Simulation summary

crystal & symmetry & method & result \\
\hline
SrV$_3$NSe$_4$ & Pmmn, No. 59 & r²SCAN+rVV10 & volume of the conventional unit cell (18 atoms) 355.9 Å³ \\
AgGa$_2$S$_3$I & Cm, No. 8 & DFT-LDA & volume of the conventional unit cell 323.9 Å³; number of formula units Z 2 \\
Y$_2$CuGa & Fm$\bar{3}$m, No. 225 & r²SCAN & volume of the conventional unit cell (16 atoms) 351.8 Å³ \\
Li$_5$Hf$_{13}$N$_{16}$ & P2/m, No. 10 & r²SCAN & volume of the conventional unit cell (Z = 1) 374.3 Å³ \\
digallium pentatelluride & Cmc2$_1$, No. 36 & BEEF-vdW & volume of the conventional unit cell 1004 Å³; number of atoms in the cell 28; volume per atom 35.85 Å³ \\
Ca$_2$HgGe & Fm$\bar{3}$m, No. 225 & r²SCAN & volume of the conventional unit cell (16 atoms) 403.0 Å³ \\
ZrTa$_3$Si$_4$ & Pmm2, No. 25 & PET-OMat-S (machine-learned potential) & volume of the conventional unit cell 133.5 Å³; number of formula units Z 1; volume per atom 16.68 Å³ \\
Zn$_2$In$_2$O$_5$ & R3m, No. 160 & r²SCAN & volume of the conventional unit cell (hexagonal axes) 348.0 Å³; number of formula units Z 3 \\
B1 cadmium(II) oxide & - & HSEsol & volume of the conventional unit cell (Z = 4) 100.9 Å³ \\
CsBaBr$_3$ & Pnma, No. 62 & r²SCAN+rVV10 & volume of the conventional unit cell 879.6 Å³; number of formula units Z 4 \\
C$_{10}$H$_{10}$Br$_6$N$_2$O$_2$U & P$\bar{1}$, No. 2 & r²SCAN+rVV10 & volume of the conventional unit cell (Z = 1) 481.7 Å³; volume per atom 15.54 Å³ \\
GaAl$_2$P$_3$ & Cc, No. 9 & r²SCAN & volume of the conventional unit cell (Z = 4) 491.3 Å³ \\
CoPt$_4$Zn & P4/mmm, No. 123 & PET-OMat-S (machine-learned potential) & volume of the conventional unit cell 87.32 Å³; number of formula units Z 1 \\
rock-salt ZrC & Fm-3m & r²SCAN & volume of the conventional unit cell (8 atoms) 104.7 Å³; volume per atom 13.09 Å³ \\
palladium ditelluride & Pa$\bar{3}$, No. 205 & r²SCAN & volume of the conventional unit cell (Z = 4) 296.3 Å³ \\
LaSb2 & P4/nmm & PET-OMat-S (machine-learned potential) & volume of the conventional unit cell 183.9 Å³; number of atoms in the cell 6 \\